{"formula": "tetragonal Pd2TaTi3", "sg": "P4/mmm, No. 123", "xc": "r2SCAN", "energy above hull [meV/atom]": 46, "cohesive energy [eV/atom]": 5.40, "states at Fermi level [per eV per atom]": 0.96, "unenhanced Sommerfeld coefficient [mJ/(mol K²)]": 13.56, "density [g/cm³]": 9.12, "formation energy with spin-orbit coupling [eV/atom]": -0.369}
{"formula": "ScCoB4", "sg": "Pbam", "xc": "r2SCAN", "energy above hull [meV/atom]": 0.0, "cohesive energy [eV/atom]": 6.24, "states at Fermi level [per eV per atom]": 0.31, "unenhanced Sommerfeld coefficient [mJ/(mol K²)]": 4.38, "density [g/cm³]": 4.76}
{"formula": "orthorhombic Au2PtY", "sg": "Cmcm, No. 63", "xc": "r2SCAN", "energy above hull [meV/atom]": 78, "cohesive energy [eV/atom]": 4.95, "states at Fermi level [per eV per atom]": 0.32, "unenhanced Sommerfeld coefficient [mJ/(mol K²)]": 2.96, "density [g/cm³]": 14.06, "formation energy with spin-orbit coupling [eV/atom]": -0.783}
{"formula": "cubic Ag2O7Pt2", "sg": "Fd-3m, No. 227", "xc": "r2SCAN", "energy above hull [meV/atom]": 12, "cohesive energy [eV/atom]": 3.77, "states at Fermi level [per eV per atom]": 0.28, "unenhanced Sommerfeld coefficient [mJ/(mol K²)]": 7.3, "density [g/cm³]": 9.39, "formation energy with spin-orbit coupling [eV/atom]": -0.429}
{"formula": "Co5NiIr6", "sg": "Immm", "xc": "r2SCAN", "energy above hull [meV/atom]": 67, "cohesive energy [eV/atom]": 5.86, "states at Fermi level [per eV per atom]": 0.76, "unenhanced Sommerfeld coefficient [mJ/(mol K²)]": 21.4, "density [g/cm³]": 16.5, "formation energy with spin-orbit coupling [eV/atom]": 0.050}
{"formula": "Fe3Ni", "sg": "Immm", "xc": "r2SCAN", "energy above hull [meV/atom]": 30, "cohesive energy [eV/atom]": 4.70, "states at Fermi level [per eV per atom]": 0.79, "unenhanced Sommerfeld coefficient [mJ/(mol K²)]": 7.48, "density [g/cm³]": 8.11}
{"formula": "CaPdAl3", "sg": "I4mm", "xc": "r2SCAN", "energy above hull [meV/atom]": 64, "cohesive energy [eV/atom]": 3.97, "states at Fermi level [per eV per atom]": 0.39, "unenhanced Sommerfeld coefficient [mJ/(mol K²)]": 4.60, "density [g/cm³]": 3.84}
{"formula": "orthorhombic NiGe", "sg": "Pnma", "xc": "r2SCAN", "energy above hull [meV/atom]": 0.0, "cohesive energy [eV/atom]": 4.53, "states at Fermi level [per eV per atom]": 0.28, "unenhanced Sommerfeld coefficient [mJ/(mol K²)]": 1.34, "density [g/cm³]": 8.21}